Calculated properties

formula  symmetry  functional  screening parameter [Å⁻¹]
Ba3SiO5  I4/mcm  a fit to the RPA's screening (on r2SCAN's bands)  1.38
ordered Cs₂Te₁.₅S₁.₅  P1  a fit to the RPA's screening (on r2SCAN's bands)  1.13
LiCdBSe₃  Cc  a fit to the RPA's screening (on r2SCAN's bands)  1.21
ordered Mg₀.₂₅Hg₀.₇₅Te  P4̄3m  a fit to the RPA's screening (on r2SCAN's bands)  1.10